TlPF₆ [R-3m], Cd_Tl, at a (0001) biaxial strain of -1% (ordered structure's axes), site fraction 1/4 | HSE06@PBE | calculated HOMO-LUMO gap 1.638 eV | net magnetic moment of the simulation cell (spin only) 1 μB | largest single-site spin moment (m_max) 0.334 μB
L12 Ni₃Si(111) surface, d_slab = 8.1 Å | DFT-PBEsol | calculated E_gap 0.00 eV; vs experiment: bulk Ni3Si (Pm-3m): band gap = 0 eV (metallic, no gap)
GeF₂ [P2₁2₁2₁] | a symmetry test for polarity (on r2SCAN's structure) | ideal polarisation reversal field 0.0 MV/cm
Bi₂Po₂Te [R-3m] | rev-vdW-DF2 | V/N 36.3 Å³/atom
CeIr₂Ge₂ [P4/nmm] | DFT-r2SCAN | calculated density 12.20 g/cm³ | decomposition energy (negative if stable) -75 meV atom⁻¹ | cohesion energy 6.05 eV per atom | DOS at the Fermi level 0.68 per eV per atom
K₅ThP₃ [C2/m] | r2SCAN+rVV10 | calculated density 2.75 g/cm³ | decomposition energy (negative if stable) 33 meV atom⁻¹ | cohesion energy 3.06 eV per atom
TiMoCu₂ [Pmmm] | PET-OMat-S (machine-learned potential) (remark: without LO-TO splitting) | maximum zone-center phonon frequency (no LO-TO splitting) 257 cm^-1
LaCuBiSb [P4/nmm] | DFT-r2SCAN | calculated density 8.52 g/cm³ | decomposition energy (negative if stable) -4 meV atom⁻¹ | cohesion energy 3.93 eV per atom | DOS at the Fermi level 0.32 per eV per atom
Al₃PN₂ [I-4m2] | PET-OMat-S (machine-learned potential) | C44 101.8 GPa | ν_H 0.275 | calculated Vickers hardness (empirical relation) 11.18 GPa | longitudinal wave velocity of the polycrystalline aggregate 9.085 km s⁻¹ | aggregate shear-wave velocity V_S 5.064 km s⁻¹ | Debye temperature Θ_D from the average sound velocity 706.4 K
zinc-blende CdTe, -1.5% biaxial (110) strain at constant perpendicular cell length | GW (G₀W₀@PBEsol) | calculated E_g (direct) 1.398 eV; vs experiment: unstrained CdTe (sphalerite, F-43m): band gap = 1.5 eV (at Γ)
GaB₃P₄ [P-43m] | DFT-PBE | electron effective mass 0.24 mₑ
KFe(CN)₃(111) surface [Fm-3m], spin-unpolarized | r2SCAN+rVV10 | surface energy per unit area 1.16 J m-2
Ag₃PS₄ [C2] | r2SCAN+rVV10 | calculated density 4.82 g/cm³ | decomposition energy (negative if stable) 12 meV atom⁻¹ | cohesion energy 3.41 eV per atom
TaO₂(ClO₂) [P2] | r2SCAN+rVV10 (remark: without LO-TO splitting) | maximum zone-center phonon frequency (no LO-TO splitting) 853 cm^-1
KNbSe3 [Cmc21] | DFT-HSE06 | calculated E_gap 0.39 eV
Cu3Au-type NaPb₃ | DFT-r2SCAN | 300 K resistivity of 8-nm-wide square nanowires calculated with the r²SCAN functional 38.5 micro-ohm cm